Calculated properties

1. Ni3Rh4Cu (No. 115): GGA-PBE unit-cell volume 101.4 Å³, number of atoms in the cell 8
2. defect chalcopyrite HgGa2S4: GGA-PBEsol unit-cell volume (14 atoms) 315.1 Å³
3. Cu3SF (No. 62): r2SCAN+rVV10 unit-cell volume (Z = 4) 258.2 Å³
4. PrZn3 (No. 62): r²SCAN unit-cell volume 313.8 Å³, number of atoms in the cell 16, volume per atom 19.61 Å³
5. K3Na2AlGe2S8 (No. 1): r²SCAN unit-cell volume 430.1 Å³, number of formula units Z 1
6. C49-TiSi2: GGA-PBE unit-cell volume (12 atoms) 172.2 Å³
7. C8H6CrSe4 (No. 2): rVV10 unit-cell volume (Z = 2) 603.5 Å³, volume per atom 15.88 Å³
8. α-V2O5 (No. 59): SevenNet-0+D3(BJ) (machine-learned potential) unit-cell volume 184.5 Å³, number of formula units Z 2
9. Sc5In6 (No. 71): r²SCAN unit-cell volume (Z = 2) 514.4 Å³
10. ZnGeSe2 (No. 160): rev-vdW-DF2 unit-cell volume (hexagonal axes, 12 atoms) 287.3 Å³, volume per atom 23.94 Å³
11. ordered Sr0.5Ca0.5ScPO (No. 6): GGA-PBEsol unit-cell volume 176.6 Å³, number of atoms in the cell 8
12. Ca6Y2Co4O15 (C2): PBE+U unit-cell volume (Z = 2) 762.5 Å³